Calculated properties

Crystal	Space group	Case	Method	Remark	Result	measured
cubic MgMnCu4	F-43m	-	DFT (r2SCAN)	-	largest atomic moment 4.19 μB; magnetisation 0.60 T; size of the spin polarisation at Fermi level 27 %; lead of parallel spins over the best other order 31 meV per magnetic atom	-
trigonal Zr2VCN2	P-3m1	-	DFT-PBEsol	doubtful; without LO-TO splitting	top optical phonon 631 cm⁻¹	-
orthorhombic InGa3P4	Amm2	-	PBEsol0	-	calculated smallest direct gap 2.343 eV	-
rhombohedral Li2LaI3	R-3m	-	r2SCAN+rVV10	-	energy of formation -1.31 eV per atom	-
orthorhombic Sc2TiPt3	Cmmm	-	DFT (r2SCAN)	-	volume 17.3 Å³ per atom	-
Sc3BBi	Pm-3m	-	DFT-PBE	-	energy of formation -0.58 eV per atom	-
zinc-blende cadmium telluride	F-43m	-	HSE06@PBE	-	calculated band gap 1.44 eV	band gap = 1.45 eV (bulk)
tetragonal ScAlN2	P-4m2	(001) biaxial strain, ε = -2.4%	PET-MAD-S 1.6+D3(BJ) (machine-learned potential)	-	lowest optical phonon at the zone centre (negative if imaginary) 268.7 cm⁻¹	-
tetragonal ScAu4	I4/m	-	PET-OMAD-S (machine-learned potential)	-	volume 17.2 Å³ per atom	-
orthorhombic BaGaH5	Pmn2_1	-	DFT (r2SCAN)	-	energy of formation -0.34 eV per atom	-
1T-SnSSe	-	(0001) biaxial strain, ε = +2%	PBEsol+D3(BJ)	-	energy relative to the unstrained cell 6.884 meV/atom; mean in-plane stress, positive in tension 2.393 GPa	-
tetragonal LiSrN	P4_2/mmc	neutral native Sr interstitial (Sr_i), simulation box of 24 atoms	DFT-PBEsol	doubtful	net spin moment of the cell 0.236 μB; largest spin moment on one atom 0.008 μB	-